- I-42d silica(101) covered by Fm-3m copper(111): r2SCAN+rVV10 with HSE06 band edges (remark: this method failed a lab check: a barrier's change between two metals on one substrate) n-type SBH 3.26 eV, p-type SBH 4.57 eV; vs observed: Cu on SiO2 (amorphous): Schottky barrier for electrons 3.8 eV (film, relative to Al barrier set at 3.2 eV, MOS flat-band voltage)
- Cs2Tl3NpO6 in C2/m: DFT-r2SCAN volume 22 A^3/atom
- K2CuP3S9 in P2_1/c: r2SCAN+rVV10 Vzz(Cu) 3.40 ×10²¹ V/m², EFG asymmetry parameter η at the Cu site 0.60, magnitude of CQ(Cu) 18.1 MHz, Cu NQR frequency ν_NQR (highest line) 9.59 MHz
- ZrRuGe2 in Pbam: DFT-r2SCAN Fermi-level DOS projected onto Zr 4d orbitals (per eV per Zr atom) 0.67, Fermi-level DOS projected onto Ru 4d orbitals (per eV per Ru atom) 0.60, Fermi-level DOS projected onto Ge 4s orbitals (per eV per Ge atom) 0.015, Fermi-level DOS projected onto Ge 4p orbitals (per eV per Ge atom) 0.12
- NbCoB in Pmma: DFT-r2SCAN (remark: the magnetic order is undecided) net spin moment 0.0 μ_B/atom
- Rb3Cd2ZnF9 in P-3m1: DFT-r2SCAN nearest-neighbour Zn–F distance 2.04 Å, nearest-neighbour Cd–F distance 2.21 Å, nearest-neighbour Rb–F distance 3.04 Å
- Hf5Fe2Cu in P4mm: DFT-r2SCAN site magnetic moment (max.) 1.15 Bohr magnetons, Js 0.01 T, magnitude of the spin polarization at the Fermi level 6 %
- Cu2ZnSnSeS3 in P1: HSE06 + SOC undoped conductivity σ divided by scattering time τ at 600 K 5.5e-05 ×10¹⁸ per Ω m s, undoped conductivity σ divided by scattering time τ at 900 K 0.0047 ×10¹⁸ per Ω m s
- Ca8P5H in I-4: r2SCAN + SOC valence-band spin-splitting energy 0.00 meV, conduction-band spin splitting Δc 0.00 meV
- copper diselenite in C2/c: r2SCAN+D3(BJ) (remark: not the ground state) net spin moment 0.1 μ_B/atom
- fluorite-type purple plague, Al hopping between interstitial positions, path: the easiest: r2SCAN on a learned potential's paths migration energy 1.26 eV
- AlRuIrO6 in P-31c: DFT-r2SCAN d ln μ/d ln V of the magnetic moment μ 1.70, B 246 GPa
- La2AlVO6 in C2/m: DFT-HSE06 site magnetic moment (max.) 1.49 Bohr magnetons, Js 0.00 T, energy by which FM order is favored over the best competing order -2 meV per magnetic atom
- Ba2PdPt4Ga3 in P-4m2: DFT-r2SCAN avg. Bader charge (Ba) 1.31 e, avg. Bader charge (Pd) -0.25 e, avg. Bader charge (Pt) -0.99 e, avg. Bader charge (Ga) 0.52 e
- antimony(0001) in contact with tantalum pentoxide (111): r2SCAN+rVV10 (remark: this method failed a lab check: a work of adhesion's change between two substrates) work of separation 0.320 J/m2, work of adhesion (lesser of the work of separation and twice the metal surface energy) 0.320 J/m2, contact angle 86.2 deg
- Ba2YCu5S6 in C2/m: DFT-r2SCAN hole Fröhlich coupling constant 1.68, binding energy E_pol of a hole polaron 46 meV, polaron effective mass mp* (holes) 1.2 m₀, effective longitudinal optical phonon frequency 27 meV
- LaAuSn2 in Immm: DFT-r2SCAN N(EF) with SOC 0.38 per eV per atom
- LaScPt2Sn2 in P-3m1: DFT-r2SCAN ratio of absorption cross-section to particle volume for a small sphere suspended in water at wavelengths of 400 to 700 nm 16 μm²/μm³, ratio of absorption cross-section to particle volume for a small sphere suspended in water at wavelengths of 700 to 1350 nm 7.2 μm²/μm³
- Sc6Ga5Sb in Cmmm: DFT-r2SCAN D(EF) 0.65 per eV per atom
- RbGdP2Se6 in P2_1: r2SCAN+rVV10 volume 27 A^3/atom
- La3Ag9Ga2 in Immm: DFT-r2SCAN bare Drude plasma energy 3.17 eV, lowest of the three principal unscreened plasma energies 2.48 eV, lowest plasmon energy ħω_pl 10.18 eV, plasmonic figure of merit −ε′/ε″ at 633 nm 0.69, opaque-surface solar absorptance α_sol 33 %, VLT (10 nm film) 30 %
- Mg2AgSn in P4/mmm: DFT-r2SCAN position of the reflectivity dip 620 nm, reflectance at the dip minimum 60 %
- BaPtSn3 in I4mm: DFT-r2SCAN (remark: metallic, and in good metals electrons carry most of the heat) electronic thermal conductivity κe at 300 K estimated using the Wiedemann-Franz law 34 W/m-K, bulk-to-shear modulus ratio 2.18, compressional wave velocity 3.62 km/s, transverse sound velocity 1.93 km/s, average elastic wave velocity vm 2.16 km/s, ΘD 214 K, minimum lattice contribution to the thermal conductivity 0.46 W/m-K
- DyP5(10-2) surface in P2_1/m, terminated by a half layer of P over DyP2: DFT-r2SCAN outward relaxation of surface P atoms relative to the slab center 0.02 Å
- Mo3B2 in P4/mbm: DFT-r2SCAN D(EF) 0.47 per eV per atom
- K4Y3USe8 in R-3m: r2SCAN+rVV10 effective mass of electrons 0.52 m₀
- cubic magnesium silicide, temperature: 300: Boltzmann equation in the hybrid HSE06 average κL at 300 K (HSE06, BTE) 11.63 W/m-K, lowest directional lattice thermal conductivity at 300 K from the Boltzmann transport equation with HSE06 11.63 W/m-K, ratio of maximum to minimum directional lattice thermal conductivity at 300 K from the Boltzmann transport equation with HSE06 1.00, average phonon broadening relative to mode frequency at 300 K from the BTE with the HSE06 hybrid functional 1.54 %, coherence (tunnelling) conductivity normalised to total κL at 300 K (HSE06 + BTE) 1.22 %; vs observed: thermal conductivity 7.9 W/(m K) (298 K, lattice part)
- ScInAl2N4 in P-4m2, -2.4% isotropic strain within the (100) plane: DFT-r2SCAN softest optical mode frequency at q = 0 (negative if unstable) 114.6 cm^-1, Tr(κL)/3 at 300 K 66.62 W/m-K, κ_lat ⊥ c at 300 K 86.99 W/m-K, lattice thermal conductivity parallel to c (300 K) 25.88 W/m-K, average lattice thermal conductivity of the isotopically pure crystal at 300 K 66.88 W/m-K
- NbCdBr4 in C2/m, on the lattice of NbCdI4: vdW-DF3-opt1 density of states within about 0.2 eV of the Fermi energy 0.668 states/eV per atom
- Cs3K3Ba4Ta2O12 in C2/m: r2SCAN+rVV10 volume 19 A^3/atom
- Zr6SnSb in Amm2: DFT-r2SCAN 4d-projected electron count per Zr site in the occupied bands 3.2, DOS-weighted average of E − EF over occupied Zr 4d states -1.43 eV, 5s-projected electron count per Sn site in the occupied bands 1.3, DOS-weighted average of E − EF over occupied Sn 5s states -8.12 eV, 5p-projected electron count per Sn site in the occupied bands 3.1, DOS-weighted average of E − EF over occupied Sn 5p states -2.86 eV
- monoclinic lanthanum niobate: DFT-PBEsol net spin moment 0.0 μ_B/atom